crystal; symmetry; theory; result
BaSi; Cmcm; r2SCAN meta-GGA; "density of states within about 0.2 eV of the Fermi level 0.232 states/eV per atom; mean Fermi velocity 3.068 10⁵ m/s; Drude plasma energy (mean over directions) 1.670 eV; resistivity times mean free path, ρλ (mean over directions) 77.26 10⁻¹⁶ Ω m²"
TiAgIn2; P3m1; TPSS; "density of states within about 0.2 eV of the Fermi level 0.757 states/eV per atom; mean Fermi velocity 2.620 10⁵ m/s"